DFT results

With r²SCAN's bands fitted to HSE06's (with spin-orbit coupling), we obtain for Cu2HgSiTe4 (space group I-4) (temperature: 600, bands: hse06, carriers: electrons, doping: 19) a band gap of the bands used, in HSE06 with spin-orbit coupling of 0.82 eV.
Calculations on Ta2MnFe3 (space group R-3m) with r²SCAN yield a shear modulus of 116 GPa and a Young's modulus of 289 GPa.
Calculations on Rh2TaIn (space group P4/mmm) with r²SCAN yield a mean Bader charge (Rh) of -0.91 e, a mean Bader charge (Ta) of 1.27 e and a mean Bader charge (In) of 0.55 e.
Calculations on Fe8Co (space group I4/mmm) with r²SCAN yield a magnetisation of 2.56 T and a spin polarisation at Fermi level of -66 %.
Calculations on cubic perovskite BaOsO3 with r²SCAN yield a shear modulus of 99.6 GPa, a Young's modulus of 256 GPa, a Poisson ratio of 0.28, a density of 9.55 g/cm³, a hydrostatic bulk modulus of 196 GPa and a universal anisotropy index of 0.23.
Calculations on holes in HgZnSeS (space group R3m) with r²SCAN with spin–orbit coupling (remark: The undoped crystal's own electrons and holes change the coefficient by 10 μV/K or more up to 10¹⁸ per cm³ at 600 K and up to 10¹⁹ at 900 K, and the second set's often at heavier doping and lower temperature too. Those values hang on the gap, and on giving electrons and holes the same relaxation time. r2SCAN usually makes a gap too narrow. HSE06 gives these bands a gap of 1.18 eV) yield a highest power factor over relaxation time (300 K) of 11 ×10¹⁰ W/(m K² s), a highest power factor over relaxation time (600 K) of 36 ×10¹⁰ W/(m K² s) and a highest power factor over relaxation time (900 K) of 64 ×10¹⁰ W/(m K² s).
With r²SCAN, we obtain for ZrTi2Nb (space group P4/mmm) a permittivity at 633 nm (ε1) of -2.3 and a permittivity at 633 nm (ε2) of 17.
With r²SCAN, we obtain for VNi9In2 (space group P4/mmm) a width of hyperbolic range of 0.00 eV and a mean interband ε2 from 800 to 2500 nm of 69.